Computed values

- Ti3HfAl8 [P3m1]: GGA-PBEsol volume of the unit cell (12 atoms) 192.1 Å³
- LiBaSr3B3N6 [R-3m]: r²SCAN volume of the unit cell (hexagonal axes, 42 atoms) 643.4 Å³
- TiZnSn6 [Fm-3m]: r²SCAN volume of the unit cell 761.6 Å³, number of formula units Z 4
- face-centered cubic Pd: SevenNet-l3i5 (machine-learned potential) volume of the unit cell 61.85 Å³, number of atoms in the cell 4